First-principles data

DFT-PBEsol gives the ordered GaAs0.5Sb0.5(11-20) surface (P3m1) (8.3 Å thick film) a surface energy of 0.5 J/m².
DFT-r2SCAN gives the (100) surface of Ni2Si (Pnma) (no spin) a surface energy of 2.0 J/m².
DFT-PBEsol gives the quartz-type germanium dioxide(0001) surface (5.7 Å thick film) a surface energy of 1.7 J/m².
DFT-r2SCAN predicts that the Ni2In2Ga(01-12) surface (P-3m1) (spin-unpolarized) has a surface energy of 1.2 J/m².
DFT-r2SCAN gives the Ba2AgO2Cl(10-14) surface (R-3m) a surface energy of 0.4 J/m².
DFT-PBE gives the ScZr2W6(0001) surface (P-3m1) a surface energy of 2.5 J/m².
DFT-r2SCAN gives the double perovskite Ba2YSbO6(210) surface a surface energy of 1.4 J/m².
DFT-r2SCAN gives the antifluorite lithium selenide(111) surface (Fm-3m) (17.4 Å thick film) a surface energy of 0.3 J/m².